* Na2NiZnO4 (space group P2/m), -2.4% uniaxial strain parallel to [100]: vdW-DF-C09 DOS near EF (about ±0.2 eV) 0.349 states/eV per atom
* beta-Si3N4 (space group P63/m), point defect Se_N, position 2c, fractional coordinates 1/3, 2/3, 0.25, growth conditions minimizing the defect's E_f: r2SCAN with HSE06 band edges (remark: further charges may be stable) formation energy for EF in the middle of the band gap 4.57 eV
* trigonal Se (space group P3121), P on Se's site, in the growth that favours it most: r2SCAN+rVV10 with HSE06 band edges formation energy for EF in the middle of the band gap 0.75 eV
* HfZr2Se6 (space group P-3m1): r2SCAN density ρ 6.543 g/cm³, average nearest-neighbor distance 2.812 Å, unit-cell edge length a 4.502 Å, lattice constant c 12.07 Å, average distance from the Se site to its 4 nearest neighbors 2.847 Å
* ordered Hf0.5Zr0.5O2 (space group Pc), Ta_Hf–Si_Hf pair, atomically ordered alloy: HSE06 association energy (Fermi level at the host's own trapped hole's level, positive means attraction) 0.13 eV, association energy (Fermi level in the middle of the gap, positive means attraction) 0.38 eV, association energy (neutral pair from neutral constituents, positive means attraction) 0.15 eV
* SrMg4Ag5 (space group P4/mmm): r2SCAN shear modulus 17.1 GPa, Young's modulus 46.8 GPa, Poisson ratio 0.36, density ρ 6.00 g/cm³, hydrostatic bulk modulus 57.2 GPa, elastic anisotropy index Aᵁ 9.7
* CsSnICl2 (space group P21/m): r2SCAN+rVV10 E_hull 13 meV atom⁻¹, cohesive energy 3.16 eV atom⁻¹, density ρ 3.98 g/cm³, ΔHf (incl. SOC) -1.485 eV atom⁻¹
* LaCuSe2 (space group P21/c): r2SCAN highest polar LO phonon frequency 213 cm^-1
* Hf3SnO8 (space group P2): r2SCAN ν of the strongest IR band 504 cm^-1, infrared intensity IIR of the strongest IR-active phonon 2059 km/mol, combined IR intensity of all vibrational modes 12826 km/mol, highest polar LO phonon frequency 774 cm^-1
* Fm-3m Au(100)/P42/mbc PdSe(001) stack: r2SCAN+rVV10 (remark: this method failed a lab check: work of separation) work of interfacial separation 1.77 J m⁻²
* filled skutterudite TbFe4P12: r2SCAN CIE 1976 lightness 74, a* value 1, b* coordinate in CIELAB colour space 1, colour coordinate C* (CIELAB) 2
* CsGaZrBr6 (space group P-31c): r2SCAN+rVV10 zz component of the Cs electric-field-gradient tensor in its principal axis system -2.67 ×10²¹ V/m², asymmetry parameter of the electric field gradient at Cs 0.00, magnitude of the Cs quadrupole coupling constant 0.222 MHz, position of the highest-frequency peak in the cesium NQR spectrum 0.048 MHz, zz component of the Ga electric-field-gradient tensor in its principal axis system 0.65 ×10²¹ V/m², asymmetry parameter of the electric field gradient at Ga 0.00